[r2SCAN with spin–orbit coupling] CsLiB2Cl8 (R-3): valence-band spin splitting = 0.00 meV, valence-band linear Rashba/Dresselhaus spin-splitting coefficient = 0.00 eV Å, spin-orbit-induced spin splitting in the conduction band = 0.00 meV, spin-splitting parameter α of the conduction band = 0.00 eV Å
[r2SCAN with spin–orbit coupling] Ba2NO6H3 (#189): valence-band spin splitting = 0.00 meV, spin-orbit-induced spin splitting in the conduction band = 0.00 meV
[r2SCAN with spin–orbit coupling] C17H18Br2N2O (#15): valence-band spin splitting = 0.00 meV, valence-band linear Rashba/Dresselhaus spin-splitting coefficient = 0.00 eV Å, spin-orbit-induced spin splitting in the conduction band = 0.00 meV, spin-splitting parameter α of the conduction band = 0.00 eV Å
[r2SCAN with spin–orbit coupling] Sn2TiCa2O8 (#12): valence-band spin splitting = 0.00 meV, valence-band linear Rashba/Dresselhaus spin-splitting coefficient = 0.00 eV Å, spin-orbit-induced spin splitting in the conduction band = 0.00 meV, spin-splitting parameter α of the conduction band = 0.00 eV Å
[r2SCAN with spin–orbit coupling] C6H10O3N2·H2O (#1): valence-band spin splitting = 0.00 meV, spin-orbit-induced spin splitting in the conduction band = 0.00 meV
[r2SCAN with spin–orbit coupling] TiRb2CsF7 (#127): valence-band spin splitting = 0.00 meV, valence-band linear Rashba/Dresselhaus spin-splitting coefficient = 0.00 eV Å, spin-orbit-induced spin splitting in the conduction band = 0.00 meV, spin-splitting parameter α of the conduction band = 0.00 eV Å
[r2SCAN with spin–orbit coupling] SrKPSe4 (#11): valence-band spin splitting = 0.00 meV, valence-band linear Rashba/Dresselhaus spin-splitting coefficient = 0.00 eV Å, spin-orbit-induced spin splitting in the conduction band = 0.00 meV, spin-splitting parameter α of the conduction band = 0.00 eV Å
[r2SCAN with spin–orbit coupling] C18H17N3O2 (P-1): valence-band spin splitting = 0.00 meV, valence-band linear Rashba/Dresselhaus spin-splitting coefficient = 0.00 eV Å, spin-orbit-induced spin splitting in the conduction band = 0.00 meV, spin-splitting parameter α of the conduction band = 0.00 eV Å